First-principles data

| Compound | Space group | Functional | Result |
|---|---|---|---|
| Ca3CdHg2 | P-3m1, trigonal | DFT-PBEsol | conventional cell volume 156.5 Å³; number of formula units Z 1 |
| TbB2 | P6/mmm | r²SCAN+rVV10 | cell volume (Z = 1) 36.63 Å³; volume per atom 12.21 Å³ |
| Tl3Pb2NpSe6 | C2/m | r²SCAN+rVV10 | unit cell volume 714.2 Å³; number of formula units Z 2 |
| Cr5Ga11Al2 | Amm2, orthorhombic | DFT-PBE | unit cell volume (Z = 2) 532.8 Å³ |